Simulation summary

Compound; Space group; System; Functional; Result; expt.
Y8GeP3S4; R-3m; -; DFT-r2SCAN; "L* 55; a* (CIELAB colour) 3; CIE 1976 b* coordinate -5; metric chroma C*ab 5"; -
Ti4NiC2; Cmcm; -; DFT-r2SCAN; "real part of the dielectric constant at a wavelength of 633 nm 2.9; absorptive part ε2 of the complex permittivity for 633 nm light 14"; -
RbTlTeSe4; Cm; -; r2SCAN+rVV10; "hole mass 5° off the c-axis 0.55 m0; b-axis hole effective mass 0.75 m0; hole eff. mass (5° from bc-plane normal) 1.6 m0"; -
NbPt3S8; P-3m1; lattice parameters set to NbSn3S8 values; r2SCAN+rVV10; "mean nearest-neighbour (NN) spacing 2.435 Å; Pt-site bond length averaged over the 6 nearest neighbours 2.429 Å"; -
NaCaP; F-43m; -; r2SCAN+rVV10; bulk elastic modulus 41 GPa; -
C16 Zr2Ni; I4/mcm; -; MS2; bulk elastic modulus 126 GPa; bulk modulus 119 GPa (CuAl2 (C16) type, extrapolated to 0 K)
MnSiN2; Pna21; -; DFT-r2SCAN; "zz component of the Mn electric-field-gradient tensor in its principal axis system -2.35 ×10²¹ V/m²; η of the EFG at Mn 0.99; modulus of the manganese nuclear quadrupole coupling e²Qq/h 18.8 MHz; frequency of the uppermost Mn NQR line 4.98 MHz; zz component of the Si electric-field-gradient tensor in its principal axis system 0.38 ×10²¹ V/m²; η of the EFG at Si 0.88"; -
K2U(BO3)2; R-3m; -; r2SCAN+U; "electron effective mass in the ab plane 2.1 m0; me* along c 3.4 m0"; -